1. trigonal Ba3Fe2O9Zr [P-3m1, No. 164], S incorporated on the O sublattice (next to 2 Fe), 3.7% S: r²SCAN (remark: doubtful: the cells may differ in a second way, such as a distortion that only some of them made, so their differences needn't come from the stated change) largest atomic spin magnetic moment 3.534 μ_B
2. cubic Ba2IrMnO6 [Fm-3m, No. 225], neutral Mn-site vacancy, 40-atom cell: r2SCAN-L largest atomic spin magnetic moment 3.242 μ_B
3. monoclinic Nb2O8TiZn [P2, No. 3], neutral antisite Ti on the Nb sublattice (4-fold site), 24-atom cell: GGA-PBEsol (remark: doubtful: the cell's symmetry or starting geometry may have kept it from a lower structure) largest atomic spin magnetic moment 0.165 μ_B
4. orthorhombic TeV [Cmcm, No. 63]: r²SCAN largest atomic spin magnetic moment 2.282 μ_B
5. half-Heusler GdPdSb: WC largest atomic spin magnetic moment 6.934 μ_B
6. monoclinic FeO6Sr2Ta(010) [P21/c, No. 14], 5.6 Å film: GGA-PBEsol (remark: not the ground state) largest atomic spin magnetic moment 3.571 μ_B
7. MoTlOCl4 [C2], +2% uniaxial strain along [001]: r2SCAN50 largest atomic spin magnetic moment 0.944 μ_B
8. cubic F6MoPb [Fm-3m, No. 225]: HSE largest atomic spin magnetic moment 1.761 μ_B
9. K2MnCl4Br2 [I4/mmm]: GGA-PBEsol largest atomic spin magnetic moment 2.820 μ_B
10. rhombohedral Al2Co3Se6 [R3, No. 146], spins parallel: r²SCAN largest atomic spin magnetic moment 2.392 μ_B
11. tetragonal N2NiOSr3 [P4/mmm, No. 123]: PBEsol+SOC largest atomic spin magnetic moment 0.937 μ_B, magnitude of the largest atomic orbital magnetic moment 0.015 μ_B
12. cubic BaCrO6SrTa [F-43m, No. 216], at 6 GPa: PBEsol+U (remark: not the ground state) largest atomic spin magnetic moment 2.685 μ_B